Calculated properties

lonsdaleite Si | MACE-MPA-0 (machine-learned potential) | relative energy (diamond lattice taken as zero): -2.89 meV atom⁻¹